ordered Ba0.2Sr0.6Ca0.2O (I4mm)
functional: r2SCAN+rVV10
ρ: 5.00 g/cm³
energy relative to competing phases: 64 meV atom⁻¹
cohesive energy (E_coh): 5.44 eV/atom

Mn2VF6 (P312)
functional: r2SCAN+U
ρ: 4.01 g/cm³
energy relative to competing phases: 26 meV atom⁻¹